Computed values

Within GFN1-xTB (tight binding), tetragonal ordered In₀.₅Al₀.₅P (space group I4̄2d, #122) (+3% biaxial strain parallel to (001)) is found to have a lowest ω_opt(Γ) (< 0 if imaginary) of 73.38 1/cm.

Within HSE03, trigonal Ag₂HfP₂ (space group P3̄m1, #164) is found to have a lowest ω_opt(Γ) (< 0 if imaginary) of 65.24 1/cm.

cubic HfZn₃ (space group Pm3̄m, #221) was studied in DFT (LDA), where its lowest ω_opt(Γ) (< 0 if imaginary) equals 112.3 1/cm.

φ-AgIn₂ (at 1 GPa) was studied in PET-MAD-S 1.6 (machine-learned potential), where its lowest ω_opt(Γ) (< 0 if imaginary) equals 39.78 1/cm.

Within MACE-MPA-0 (machine-learned potential), tetragonal LaNi₃Si (space group P4mm, #99) is found to have a lowest ω_opt(Γ) (< 0 if imaginary) of 67.50 1/cm.

hexagonal Mg₃IrNi₂In₃ (space group P6̄2m, #189) was studied in MACE-MPA-0 (machine-learned potential), where its lowest ω_opt(Γ) (< 0 if imaginary) equals 62.82 1/cm.

tetragonal Ca₄Ag (space group I4/m, #87) was studied in DFT (LDA), where its lowest ω_opt(Γ) (< 0 if imaginary) equals 82.38 1/cm.

trigonal ordered Sn₀.₅Ge₀.₂₅Si₀.₂₅ (space group P3m1, #156) was studied in PET-OMAD-S (machine-learned potential), where its lowest ω_opt(Γ) (< 0 if imaginary) equals 32.93 1/cm.

orthorhombic Ag₃PS₄ (space group Pmn2₁, #31) was studied in DFT-PBEsol, where its lowest ω_opt(Γ) (< 0 if imaginary) equals 30.16 1/cm.

Within DFT-PBEsol, orthorhombic PdPtSi₂ (space group Pmn2₁, #31) is found to have a lowest ω_opt(Γ) (< 0 if imaginary) of 60.38 1/cm, a λ of 0.327 and an electron MFP at room temperature of 9.578 nm.

Within DFT-HSE06, ilmenite MgSnO₃ is found to have a lowest ω_opt(Γ) (< 0 if imaginary) of 160.1 1/cm.

Within PET-OMat-S (machine-learned potential), hexagonal TaCoSn (space group P6̄2m, #189) is found to have a lowest ω_opt(Γ) (< 0 if imaginary) of -95.55 1/cm.

rhombohedral RbAlC₂O₆ (space group R3̄, #148) was studied in DFT-r2SCAN, where its lowest ω_opt(Γ) (< 0 if imaginary) equals 92.12 1/cm, its mean phonon thermal conductivity κph at a temperature of 300 K equals 4.326 W m⁻¹ K⁻¹, its lattice contribution to the thermal conductivity normal to the c axis at room temperature equals 5.651 W m⁻¹ K⁻¹, its lattice contribution to the c-axis thermal conductivity at room temperature equals 1.677 W m⁻¹ K⁻¹ and its average κL at room temperature (isotopically pure) equals 4.354 W m⁻¹ K⁻¹.

Within DFT-PBEsol, triclinic Cs₂Mg₃Zr₂S₈ (space group P1̄, #2) is found to have a lowest ω_opt(Γ) (< 0 if imaginary) of -26.98 1/cm, a direction-averaged optical dielectric constant of 5.329 and an isotropically averaged refractive index n(λ → ∞) of 2.308.

tetragonal TiAlC₂ (space group P4/mmm, #123) (using the HfAlC₂ cell parameters) was studied in DFT (LDA), where its lowest ω_opt(Γ) (< 0 if imaginary) equals 132.9 1/cm.

trigonal ZrSn₅O₃ (space group P31m, #157) was studied in PET-OMat-S (machine-learned potential), where its lowest ω_opt(Γ) (< 0 if imaginary) equals -31.12 1/cm.

hawleyite (CdS) (+1% biaxial strain parallel to (110)) was studied in DFT-PBEsol, where its lowest ω_opt(Γ) (< 0 if imaginary) equals 229.3 1/cm.

Within PET-OMAD-S (machine-learned potential), TiTaGe (space group P4/nmm) is found to have a lowest ω_opt(Γ) (< 0 if imaginary) of 62.83 1/cm.

Na2YAsO4 (space group P2/m) was studied in r2SCAN+D3(BJ), where its lowest ω_opt(Γ) (< 0 if imaginary) equals -310.9 1/cm, its direction-averaged optical dielectric constant equals 4.516 and its isotropically averaged refractive index n(λ → ∞) equals 2.125.

Within r2SCAN+D3(BJ), orthorhombic InGaO₃ (space group Cmc2₁, #36) (+1.5% [100] uniaxial strain) is found to have a lowest ω_opt(Γ) (< 0 if imaginary) of 76.59 1/cm.

Within DFT-PBEsol, hexagonal Ni₃In (space group P6₃/mmc, #194) (-2.4% [11̄00] uniaxial strain) is found to have a lowest ω_opt(Γ) (< 0 if imaginary) of 85.86 1/cm.

Within DFT-PBEsol, tetragonal CoPt₂Ni (space group P4/mmm, #123) is found to have a lowest ω_opt(Γ) (< 0 if imaginary) of 107.7 1/cm.

tetragonal TaNb₂P₃ (space group I4₁md, #109) was studied in DFT-PBEsol, where its lowest ω_opt(Γ) (< 0 if imaginary) equals 64.28 1/cm.

Within MACE-MPA-0 (machine-learned potential), tetragonal PtAu₂In (space group P4/mmm, #123) is found to have a lowest ω_opt(Γ) (< 0 if imaginary) of 60.84 1/cm.